Simulation summary

## Zr5CSb3 (P63/mcm)
DFT-r2SCAN results
bulk modulus: 123 GPa

## calcium ferrite-type MgAl2O4 (No. 62)
DFT-r2SCAN results
density: 3.96 g/cm³
energy above competing phases: 91 meV/atom
cohesive energy: 6.06 eV/atom
lab value: MgAl2O4 (Fd-3m): density 3.57 g/cm³, cohesive energy 6.101 eV per atom

## CuUO4 (No. 14), 600 K
DFT-r2SCAN results
lattice thermal conductivity: 3.9 W/(m K)
isotopically pure lattice thermal conductivity: 3.9 W/(m K)
lattice thermal conductivity in 100 nm grains: 3.1 W/(m K)
lattice thermal diffusivity: 1.3 mm²/s
isochoric heat capacity: 2.97 MJ/(m³ K)
heat capacity weighted anharmonic linewidth percent of frequency: 4.1

## MgAlCrO4 spinel (No. 74), 300 K
r2SCAN+U results
median free path (heat carriers): 130 nm
median speed (heat carriers): 5.1 km/s
median lifetime (heat carriers): 25 ps

## Co9Si (No. 166), double counting: fixed, bands: pbesol, kelvin: 600
PBEsol+DMFT at 600 K with a fixed double counting results
magnetic ions' share of the states at the poorer edge of the gap by DMFT, taken as 0 if there is no gap or a wide band sets it: 0.00 %
mean lasting moment of the Co atoms by DMFT: 1.02 μB

## Hf2TaRh5 (No. 55)
DFT-r2SCAN results
absorption of a small sphere in water (400 to 700 nm): 11 μm²/μm³
absorption of a small sphere in water (700 to 1350 nm): 4.4 μm²/μm³

## PdSe2Br6 (No. 2)
MACE-MPA-0+D3(BJ) (machine-learned potential) results
lowest optical phonon at the zone centre (negative if imaginary): 34.39 cm⁻¹

## MgZrIn (Amm2)
DFT-r2SCAN results
interband ε2 (0.5 eV): 53
interband ε2 (0.75 eV): 36
interband ε2 (1 eV): 30
interband ε2 (1.25 eV): 23
interband ε2 (1.5 eV): 18
interband ε2 (2 eV): 17

## Ni3Pa2O8 (No. 12)
r2SCAN+U results
mean electron effective mass: 9.20 electron masses

## CaPd2Ag10 (Fmmm)
DFT-r2SCAN results
states at the Fermi level per eV per atom of its element (Ca 3d): 0.32
states at the Fermi level per eV per atom of its element (Pd 4d): 0.27
states at the Fermi level per eV per atom of its element (Ag 4d): 0.043

## LiAgUCl6 (P-31c)
r2SCAN+U results
mean electron effective mass: 22.00 electron masses

## Nb5Ga4 (No. 193)
DFT-r2SCAN results
interband ε2 (0.5 eV): 60
interband ε2 (0.75 eV): 47
interband ε2 (1 eV): 40
interband ε2 (1.25 eV): 36
interband ε2 (1.5 eV): 33
interband ε2 (2 eV): 21